First-principles data

Ba2PdO3 (space group Immm) / DFT-PBEsol / elastic Debye temperature: 337.3 K
TaRuRhTi (space group P4mm) / DFT-PBEsol / elastic Debye temperature: 365.9 K
TaWGe (space group P3m1) / DFT-PBEsol / elastic Debye temperature: 277.4 K
CdMgSSe (space group R3m) / DFT-PBEsol / elastic Debye temperature: 228.4 K